r²SCAN predicts that Sc$_4$In$_2$O (space group I4/mmm, #139) has a plasmonic quality −ε1/ε2 at 633 nm of 0.11, a sunlight absorbed by an opaque piece of 47 %, a daylight through a 10 nm film of 34 %, a width of hyperbolic range of 0.00 eV and a mean interband ε2 from 800 to 2500 nm of 32.